Rb<sub>2</sub>BeF<sub>4</sub>(010) surface (Pnma), top layer F, then Rb<sub>2</sub>BeF<sub>2</sub>, from the bulk band edges by hybrid DFT (HSE06) -> conduction band minimum below the vacuum level 0.03 eV
Cu<sub>2</sub>MoO<sub>5</sub>(10-1) surface (C2/m), top layer O, then O, from the bulk band edges by hybrid DFT (HSE06) -> conduction band minimum below the vacuum level 4.84 eV